Calculated properties

With PBE, we obtain for hexagonal HfN (P6$_3$/mmc) a conventional cell volume (4 atoms) of 46.73 Å³.